According to r²SCAN shifted to the HSE06 gap, Li3Zn2SbO6 [C2/m, #12] has a RI (λ = 589 nm, ⊥ ab plane) of 1.84, a refractive index at 589 nm for light polarized along b of 1.89 and a refractive index at 589 nm for light polarized along a of 1.89.

At the r²SCAN with HSE06 band edges level, interstitial Sb in kyawthuite (BiSbO4) [C2/c] (remark: further charges may be stable) shows a no-phonon line energy for hole trapping by the defect in charge state +2 of 3.33 eV, a lattice relaxation energy for hole capture by the +2 charge state of 0.72 eV, an average phonon energy for hole capture in charge state +2 of 47 meV, a lower bound on the HR factor for hole capture at charge +2 of 15.5, a classical NMP hole-capture barrier (initial charge state +2) of 2.35 eV and an E_em (radiative h⁺ capture, initial charge +2) of 2.60 eV.

At the r²SCAN+rVV10 level, NaLiThBr6 [P-31c, #163] shows a Th 6d orbital occupancy per atom of 2.1, a Th 5f orbital occupancy per atom of 0.6, a thorium 5f band centre (filled states only, valence band top at zero) of -0.72 eV, a Br 4p orbital occupancy per atom of 5.4 and a bromine 4p band centre (filled states only, valence band top at zero) of -1.09 eV.

According to HSE06, NbSbF10 [P-1, #2] has a computed energy band gap of 7.02 eV.

According to r²SCAN+U shifted to the HSE06 gap, ScMoF6 [Fm-3m, #225] has an E_onset (direct absorption, α = 10/μm) of 4.49 eV, a direct absorption coefficient at 589 nm of 0.00 per μm and a photovoltaic efficiency limit of a 0.5 μm film from direct optical transitions of 0.0 %.

At the r2SCAN level, Sc2HfZr [Pmm2, #25] shows a density of states at the Fermi energy including spin-orbit interaction of 1.23 per eV per atom and an E_coh with spin-orbit coupling of 4.84 eV per atom.

According to r²SCAN+rVV10, Ce4As3 [I-43d, #220] has a main component V_zz of the EFG tensor at As of 4.76 ×10²¹ V/m², an As-site field-gradient asymmetry parameter of 0.00, an absolute value of the nuclear quadrupole coupling constant of arsenic of 35.8 MHz and a highest nuclear quadrupole resonance frequency of arsenic of 17.9 MHz.

According to r²SCAN+rVV10, cubic HfC(100) covered by orthorhombic ZrSi2(010) has a work per unit area to separate the interface into two free surfaces of 2.36 J/m^2, a minimum distance across the interface d_min of 1.89 Å and a contact potential across the interface of 0.33 eV.